Computed values

- Zn₂Hg₄SSe₅ (space group P3m1): PET-MAD-S 1.6+D3(BJ) (machine-learned potential) volume of the unit cell (Z = 1) 315.1 Å³
- BiAg₂GaS₄ (space group I-4): DFT (PBEsol) volume of the unit cell (Z = 2) 382.7 Å³, volume per atom 23.92 Å³
- Ga3BNAs3 (space group Cm): DFT (PBEsol) volume of the unit cell 279.0 Å³, number of atoms in the cell 16
- Ba2Pt3AuSn4 (space group P-4m2): PET-OMat-S (machine-learned potential) volume of the unit cell (Z = 1) 254.1 Å³
- ZrTaW₂Ge₂ (space group P4mm): r2SCAN-L volume of the unit cell (6 atoms) 102.9 Å³, volume per atom 17.14 Å³
- CdSO4 (space group Cmcm): r2SCAN meta-GGA volume of the unit cell (24 atoms) 292.8 Å³
- AgIn (space group Pm-3m): DFT (PBEsol) volume of the unit cell 40.07 Å³, number of formula units Z 1
- Co₁₀SiGe (space group C2/m): r2SCAN+rVV10 volume of the unit cell 263.2 Å³, number of atoms in the cell 24
- KTlMnSnI₆ (space group R3): PET-OMat-S (machine-learned potential) volume of the unit cell (hexagonal axes, Z = 3) 1258 Å³
- CoNi2Cu3Al6 (space group Pm): DFT (PBEsol) volume of the unit cell (Z = 1) 146.1 Å³
- rock-salt GeS (space group Fm-3m): PET-MAD-S 1.6 (machine-learned potential) volume of the unit cell (8 atoms) 159.1 Å³
- vacancy-ordered double perovskite Rb₂TeBr₆: DFT (PBE) volume of the unit cell 1366 Å³, number of formula units Z 4
- NbCo3 (space group R-3m): r2SCAN meta-GGA volume of the unit cell (hexagonal axes) 420.1 Å³, number of formula units Z 9
- TiNbSbO₆ (space group P1): r2SCAN meta-GGA volume of the unit cell 240.1 Å³, number of formula units Z 2, volume per atom 13.34 Å³
- Co₂SiO₄ (space group Fd-3m): DFT (PBE) volume of the unit cell (56 atoms) 542.8 Å³
- Ba₂SrSn₃O₉ (space group P-3m1): DFT (PBE) volume of the unit cell 214.2 Å³, number of formula units Z 1